Computed values

[hybrid DFT (HSE06)] Sc3Ni2Zn [P4/mmm]: unit cell volume = 100.4 Å³, number of atoms in the cell = 6, volume per atom = 16.74 Å³
[SevenNet-l3i5 (machine-learned potential)] rhombohedral HfFe2BaO6 [#146]: unit cell volume (hexagonal axes) = 387.2 Å³, number of formula units Z = 3, volume per atom = 12.91 Å³
[DFT (PBEsol)] tetragonal TiBaN2 [#122]: unit cell volume = 265.3 Å³, number of atoms in the cell = 16, volume per atom = 16.58 Å³
[PBEsol+D3] monoclinic LiAsI4 [#12]: unit cell volume (Z = 2) = 378.6 Å³
[DFT (r2SCAN)] hexagonal Al3PdSc3Ge2 [#189]: unit cell volume = 157.2 Å³, number of formula units Z = 1
[DFT (r2SCAN)] tetragonal Pd2GdLiS4 [#131]: unit cell volume (Z = 2) = 304.5 Å³
[DFT (PBEsol)] monoclinic Cu2I4BrCl [#6]: unit cell volume = 239.6 Å³, number of formula units Z = 1
[DFT (PBEsol)] hexagonal CuCo3CaB [#191]: unit cell volume (Z = 2) = 146.8 Å³, volume per atom = 12.23 Å³
[DFT (PBE)] tetragonal Pb2ZrHfBa4O12 [#123]: unit cell volume = 312.2 Å³, number of formula units Z = 1
[DFT-LDA] trigonal SrBa2Sb2 [#164]: unit cell volume = 198.6 Å³, number of formula units Z = 1, volume per atom = 39.73 Å³
[MS2] orthorhombic strontium dioxide [#71]: unit cell volume (Z = 2) = 91.88 Å³, volume per atom = 15.31 Å³
[DFT (r2SCAN)] TiMn4Co8Si3 [Pm-3m]: unit cell volume (Z = 1) = 180.0 Å³
[DFT (r2SCAN)] LiCrO2 [Pnma]: unit cell volume (16 atoms) = 135.0 Å³
[DFT (PBE)] monoclinic PdPt2IrSi4 [#6]: unit cell volume = 120.3 Å³, number of atoms in the cell = 8
[r2SCAN+D4] BiGeTe3 [P-31m]: unit cell volume (Z = 2) = 344.9 Å³
[DFT (PBEsol)] triclinic GaAlAg2STe3 [#1]: unit cell volume = 218.5 Å³, number of formula units Z = 1
[r2SCAN+rVV10] sulvanite-type copper vanadium telluride [#215]: unit cell volume = 200.5 Å³, number of formula units Z = 1
[PET-MAD-S 1.6 (machine-learned potential)] cubic GeNiSi [#216]: unit cell volume = 168.7 Å³, number of formula units Z = 4
[PBE+D3] orthorhombic Ga3InSb3As [#38]: unit cell volume = 478.6 Å³, number of formula units Z = 2, volume per atom = 29.91 Å³
[r2SCAN+D3(BJ)] tetragonal TaTiSe [#129]: unit cell volume (6 atoms) = 109.3 Å³
[DFT (r2SCAN)] tetragonal Fe10Ti3Si7 [#139]: unit cell volume (Z = 2) = 431.6 Å³, volume per atom = 10.79 Å³
[hybrid DFT (HSE06)] orthorhombic AlGa2BP4 [#38]: unit cell volume = 289.2 Å³, number of atoms in the cell = 16
[rVV10] CH8N4O4S [P-1] (remark: doubtful: the cell isn't fully relaxed): unit cell volume (Z = 2) = 319.5 Å³, volume per atom = 8.876 Å³
[r2SCAN+rVV10] hexagonal Ni3Te [#194]: unit cell volume = 101.9 Å³, number of atoms in the cell = 8, volume per atom = 12.74 Å³
[r2SCAN+U] MgCr2O4 [Fd-3m]: unit cell volume (56 atoms) = 581.3 Å³
[DFT (PBEsol)] tetragonal Pt2BaB2 [#139]: unit cell volume (10 atoms) = 171.9 Å³, volume per atom = 17.19 Å³
[DFT (PBEsol)] hexagonal scandium monoselenide [#194]: unit cell volume = 79.46 Å³, number of formula units Z = 2
[PET-OMAD-S (machine-learned potential)] orthorhombic TaZrSi2 [#25] (remark: doubtful: it relaxed to a cell whose proportions differ from the given one's by over 8%): unit cell volume (4 atoms) = 67.30 Å³
[PBE+D3(BJ)] rhombohedral cadmium(II) chloride [#166]: unit cell volume (hexagonal axes, 9 atoms) = 225.1 Å³
[EAM (force field)] TiAgAl [Immm]: unit cell volume (12 atoms) = 215.2 Å³
[DFT (PBEsol)] trigonal AlBN2 [#156]: unit cell volume (Z = 1) = 32.84 Å³
[rigid-ion Morse (force field)] monoclinic SnZrSr2O6 [#12]: unit cell volume (20 atoms) = 274.9 Å³, volume per atom = 13.74 Å³